Calculated properties

When Ga9KCs2 [I-4m2] is calculated with r2SCAN shifted to the HSE06 gap, the calculated excess of the optical onset over the energy gap is 0.21 eV, the direct absorption onset at α = 10 μm⁻¹ is 0.97 eV, the direct-transition absorption coefficient α(589 nm) is 60 per μm and the limiting efficiency of a 0.5-micrometre-thick solar cell based on the direct absorption spectrum is 15.3 %.
We ran r2SCAN+rVV10 shifted to the HSE06 gap on USb2O6 [C2/m] and found that its calculated excess of the optical onset over the energy gap is 0.55 eV, its direct absorption onset at α = 10 μm⁻¹ is 3.52 eV, its direct-transition absorption coefficient α(589 nm) is 0.00 per μm and its limiting efficiency of a 0.5-micrometre-thick solar cell based on the direct absorption spectrum is 3.5 %.
We ran r2SCAN shifted to the HSE06 gap on UPd3K2S6 [Fmmm] and found that its calculated excess of the optical onset over the energy gap is 0.21 eV, its direct absorption onset at α = 10 μm⁻¹ is 1.79 eV, its direct-transition absorption coefficient α(589 nm) is 3.5 per μm and its limiting efficiency of a 0.5-micrometre-thick solar cell based on the direct absorption spectrum is 21.8 %.
We ran r2SCAN+rVV10 shifted to the HSE06 gap on AuK5As2 [P6_3/mmc] and found that its calculated excess of the optical onset over the energy gap is 0.52 eV, its direct absorption onset at α = 10 μm⁻¹ is 2.18 eV, its direct-transition absorption coefficient α(589 nm) is 7.1 per μm and its limiting efficiency of a 0.5-micrometre-thick solar cell based on the direct absorption spectrum is 20.7 %.